## Ti3VCo4 [P4/mmm, #123]
DFT (r2SCAN) results
total magnetic moment: 4.74 μB/formula unit